Crystal, Space group, Functional, Remark, Result
fergusonite LuNbO4, C2/c, SevenNet-0 (machine-learned potential), -, unit-cell volume 290.7 Å³; number of formula units Z 4
hafnium titanium nitride (Hf3Ti4N7), "Immm, #71", DFT (PBE), -, unit-cell volume 296.6 Å³; number of formula units Z 2
Fe4Co3Ni intermetallic, "Im-3m, #229", DFT (PBEsol), -, unit-cell volume 175.6 Å³; number of atoms in the cell 16
AlB2N2P, "I-4m2, #119", DFT (r2SCAN), -, unit-cell volume (Z = 2) 112.3 Å³
chromium manganese boride (CrMn3B4), "Pm, #6", DFT (PBE), -, unit-cell volume (8 atoms) 66.80 Å³
TiSTe, "P-3m1, #164", r2SCAN+rVV10+SOC, -, unit-cell volume 137.2 Å³; number of formula units Z 2
KZn2ReN4, I-42m, DFT (r2SCAN), -, unit-cell volume 217.3 Å³; number of formula units Z 2; volume per atom 13.58 Å³
W2CoPt9 intermetallic, "P4/mmm, #123", EAM (force field), -, unit-cell volume 182.5 Å³; number of atoms in the cell 12
MgAsSe3, R-3, PET-OMAD-S+D3(BJ) (machine-learned potential), -, unit-cell volume (hexagonal axes) 674.3 Å³; number of atoms in the cell 30
K2Au2SnS4, P-1, MS2, -, unit-cell volume (18 atoms) 495.0 Å³
potassium chromium sulfide (KCrS2), "R-3m, #166", DFT (r2SCAN), -, "unit-cell volume (hexagonal axes, Z = 3) 244.9 Å³"
MnCoPt6 intermetallic, "P4/mmm, #123", DFT (PBEsol), -, unit-cell volume (Z = 1) 114.5 Å³
CdSnGe2O7, "C2, #5", DFT (r2SCAN), -, unit-cell volume (22 atoms) 285.1 Å³; volume per atom 12.96 Å³
barium nickel titanium oxide (BaNi2Ti2O7), "I4/mmm, #139", HISS, not the ground state, unit-cell volume 263.8 Å³; number of formula units Z 2
ZnAlNOF6, "Pnma, #62", DFT (r2SCAN), -, unit-cell volume 486.4 Å³; number of formula units Z 4
potassium niobium nitride (KNbN2), "Pna21, #33", DFT (r2SCAN), -, unit-cell volume (Z = 4) 295.4 Å³
CaAg2GeS4, "I222, #23", PET-OMat-S (machine-learned potential), -, unit-cell volume 364.5 Å³; number of formula units Z 2
SrAgCuSiSe4, "I-4, #82", hybrid DFT (HSE06), -, unit-cell volume (16 atoms) 386.6 Å³
Cs2CdSeSO6, "R3m, #160", DFT (r2SCAN), -, "unit-cell volume (hexagonal axes, Z = 3) 604.3 Å³; volume per atom 18.31 Å³"
magnesium zirconium oxide (Mg2Zr5O12), "P-1, #2", r2SCAN+rVV10, -, unit-cell volume 441.6 Å³; number of formula units Z 2
Si2SeS2, "Cc, #9", DFT (PBEsol), doubtful, unit-cell volume (20 atoms) 552.1 Å³; volume per atom 27.60 Å³
Co2FeO4, Imma, DFT (r2SCAN), -, unit-cell volume (Z = 4) 277.2 Å³; volume per atom 9.900 Å³
SnPb2GeSe4, P4/mmm, optB88-vdW, -, unit-cell volume 228.0 Å³; number of formula units Z 1
Rh3TlB, Pm-3m, DFT (r2SCAN), -, unit-cell volume (Z = 1) 71.10 Å³
gamma'-MoC, -, PET-OMat-S (machine-learned potential), -, unit-cell volume (Z = 4) 83.57 Å³; volume per atom 10.45 Å³
HfZrTa2V4Ge4, I4mm, DFT (r2SCAN), -, unit-cell volume (24 atoms) 379.9 Å³; volume per atom 15.83 Å³
GeSi2C2, "R3m, #160", rev-vdW-DF2, -, unit-cell volume (hexagonal axes) 381.9 Å³; number of formula units Z 6
Y6FeBi2 intermetallic, "P-62m, #189", hybrid DFT (HSE06), -, unit-cell volume (9 atoms) 258.9 Å³
YTeAt, "Pmmn, #59", r2SCAN+rVV10, -, unit-cell volume 236.1 Å³; number of formula units Z 2; volume per atom 39.35 Å³
Ag2AuTlTiO4, "P-42m, #111", mBEEF, -, unit-cell volume 184.9 Å³; number of atoms in the cell 9; volume per atom 20.54 Å³
tetragonal PdF2, -, PET-OMat-S (machine-learned potential), -, unit-cell volume (Z = 2) 86.12 Å³
strontium cobalt ruthenium oxide (SrCoRuO6), "P312, #149", r2SCAN+U, -, unit-cell volume (9 atoms) 115.6 Å³; volume per atom 12.85 Å³